r²SCAN+rVV10 with HSE06 band edges run on Pnma SrY2O4(001) on P4mm BaTiO3(110) finished: hole barrier from the film into the substrate = -0.0827 eV, electron barrier from the substrate into the film = 1.93 eV
r²SCAN+rVV10 with HSE06 band edges run on SnO(001) [P4/nmm]/Si3Ge(110) [P-4m2] [diamond structure (100)] heterostructure finished: hole barrier from the film into the substrate = 0.08 eV, electron barrier from the substrate into the film = -0.50 eV
r²SCAN+rVV10 with HSE06 band edges run on Te(10-10) [P3121]/La2Hf2O7(110) [Fd-3m] heterostructure finished: hole barrier from the film into the substrate = 2.04 eV, electron barrier from the substrate into the film = -3.46 eV
r²SCAN+rVV10 with HSE06 band edges run on Sb2Se3(101) [Pnma]/RbHoO2(10-14) [R-3m] heterostructure (remark: 4f levels left out) finished: hole barrier from the film into the substrate = -0.08 eV, electron barrier from the substrate into the film = -3.80 eV
r²SCAN+rVV10 with HSE06 band edges run on AlAs(110) [F-43m]/ZnSnP2(110) [I-42d] heterostructure (remark: not checked against measurements) finished: hole barrier from the film into the substrate = -0.19 eV, electron barrier from the substrate into the film = 0.07 eV
r²SCAN+rVV10 with HSE06 band edges run on Ima2 Sr2In2O5(100) on P42/mnm GeO2(110) finished: hole barrier from the film into the substrate = 3.13 eV, electron barrier from the substrate into the film = 1.68 eV
r²SCAN+rVV10 with HSE06 band edges run on SnO(001) [P4/nmm]/Ca2ZnN2(001) [I4/mmm] heterostructure finished: hole barrier from the film into the substrate = -0.16 eV, electron barrier from the substrate into the film = -1.51 eV
r²SCAN+rVV10 with HSE06 band edges run on LaOCl(001) [P4/nmm]/CdS(10-10) [P63mc] heterostructure finished: hole barrier from the film into the substrate = -1.30 eV, electron barrier from the substrate into the film = 2.11 eV
r²SCAN+rVV10 with HSE06 band edges run on ScPdSb(110) [F-43m]/CdCN2(01-12) [R-3m] heterostructure finished: hole barrier from the film into the substrate = 2.06 eV, electron barrier from the substrate into the film = -1.13 eV
r²SCAN+rVV10 with HSE06 band edges run on MgB9N(0001) [R-3m]/MoSe2(0001) [P63/mmc] heterostructure finished: hole barrier from the film into the substrate = -0.391 eV, electron barrier from the substrate into the film = 0.561 eV
r²SCAN+rVV10 with HSE06 band edges run on BaCl2(001) [Pnma]/BaTiO3(100) [P4mm] heterostructure finished: hole barrier from the film into the substrate = -0.273 eV, electron barrier from the substrate into the film = 2.69 eV
r²SCAN+rVV10 with HSE06 band edges run on GdTaO4(001) [P2/c]/CaF2(110) [Fm-3m] heterostructure (remark: 4f levels left out) finished: hole barrier from the film into the substrate = 1.96 eV, electron barrier from the substrate into the film = -1.93 eV
r²SCAN+rVV10 with HSE06 band edges run on MgCl2(0001) [P-3m1]/MgB7(001) [Imma] heterostructure finished: hole barrier from the film into the substrate = -3.96 eV, electron barrier from the substrate into the film = 0.889 eV
r²SCAN+rVV10 with HSE06 band edges run on PbTiO3(100) [P4mm]/ZnS(110) [F-43m] heterostructure finished: hole barrier from the film into the substrate = -0.21 eV, electron barrier from the substrate into the film = -0.76 eV
r²SCAN+rVV10 with dielectric-dependent hybrid r²SCAN band edges run on BeTe(110) [F-43m]/GaP(110) [F-43m] heterostructure finished: hole barrier from the film into the substrate = 0.27 eV
r²SCAN+rVV10 with HSE06 band edges run on P4/nmm SnO(001) on P63/mmc SrAgP(10-10) finished: hole barrier from the film into the substrate = -0.64 eV, electron barrier from the substrate into the film = -1.34 eV
r²SCAN+rVV10 with HSE06 band edges run on YN(100) [Fm-3m]/K2PtCl4(201) [P4/mmm] heterostructure, coincidence cell 2 finished: hole barrier from the film into the substrate = 1.88 eV, electron barrier from the substrate into the film = -0.124 eV
r²SCAN+rVV10 with HSE06 band edges run on Tm2O2S(0001) [P-3m1]/Te2O5(10-1) [P21] heterostructure (remark: 4f levels left out) finished: hole barrier from the film into the substrate = 1.78 eV, electron barrier from the substrate into the film = 2.58 eV
r²SCAN+rVV10 with HSE06 band edges run on AlF3(10-14) [R-3c]/InP(110) [F-43m] heterostructure finished: hole barrier from the film into the substrate = -6.60 eV, electron barrier from the substrate into the film = 2.77 eV
r²SCAN+rVV10 with HSE06 band edges run on CdSe(10-10) [P63mc]/ZrO2(11-1) [P21/c] heterostructure finished: hole barrier from the film into the substrate = 2.32 eV, electron barrier from the substrate into the film = -1.42 eV
r²SCAN+rVV10 with HSE06 band edges run on BaMg2As2(0001) [P-3m1]/Ga4GeO8(20-1) [C2/m] heterostructure finished: hole barrier from the film into the substrate = 4.61 eV, electron barrier from the substrate into the film = 1.94 eV
r²SCAN+rVV10 with HSE06 band edges run on MgGeAs2(101) [I-42d]/CuInSe2(101) [I-42d] heterostructure, coincidence cell 2 (remark: this method missed its lab check) finished: hole barrier from the film into the substrate = 0.50 eV, electron barrier from the substrate into the film = 1.27 eV
r²SCAN+rVV10 with HSE06 band edges run on WS2(0001) [P63/mmc]/PbSe(111) [Fm-3m] heterostructure finished: hole barrier from the film into the substrate = -1.08 eV
r²SCAN+rVV10 with HSE06 band edges run on HfO2(110) [Pca21]/BaTiO3(110) [P4mm] heterostructure finished: hole barrier from the film into the substrate = -0.0278 eV, electron barrier from the substrate into the film = 2.73 eV
r²SCAN+rVV10 with HSE06 band edges run on GeTe(100) [Fm-3m]/Ca3SnO(100) [Pm-3m] heterostructure finished: hole barrier from the film into the substrate = -1.03 eV, electron barrier from the substrate into the film = -0.98 eV
r²SCAN+rVV10 with HSE06 band edges run on Al2O3(100) [C2/m]/BeTe(110) [F-43m] heterostructure finished: hole barrier from the film into the substrate = -3.68 eV, electron barrier from the substrate into the film = 0.58 eV
r²SCAN+rVV10 with HSE06 band edges run on La3TaO7(001) [Cmcm]/GdGaO3(001) [Pnma] heterostructure (remark: 4f levels left out) finished: hole barrier from the film into the substrate = 0.64 eV, electron barrier from the substrate into the film = -0.26 eV
r²SCAN+rVV10 with HSE06 band edges run on MoS2(0001) [P63/mmc]/InSe(0001) [R3m] heterostructure finished: hole barrier from the film into the substrate = 0.16 eV, electron barrier from the substrate into the film = 0.48 eV
r²SCAN+rVV10 with HSE06 band edges run on ZnSe2(100) [Pa-3]/Mg3Nb6O11(01-12) [P-3m1] heterostructure finished: hole barrier from the film into the substrate = -0.17 eV, electron barrier from the substrate into the film = 0.30 eV
r²SCAN+rVV10 with HSE06 band edges run on AgInTe2(001) [I-42d]/CdTe(100) [F-43m] heterostructure, coincidence cell 2 (remark: not checked against measurements) finished: hole barrier from the film into the substrate = 0.35 eV, electron barrier from the substrate into the film = -0.14 eV
r²SCAN+rVV10 run on InAs(110) [F-43m]/CdSe(110) [F-43m] heterostructure, coincidence cell 2 (remark: this method missed its lab check) finished: hole barrier from the film into the substrate = 0.77 eV, electron barrier from the substrate into the film = -0.11 eV
r²SCAN+rVV10 with HSE06 band edges run on RbTbS2(10-14) [R-3m]/MoSe2(0001) [P63/mmc] heterostructure (remark: 4f levels left out) finished: hole barrier from the film into the substrate = 0.0244 eV, electron barrier from the substrate into the film = 1.75 eV